DFT results

MnTlGe2Br8 [No. 2] was studied in r2SCAN+U+rVV10, where its calculated band gap equals 0.2 eV.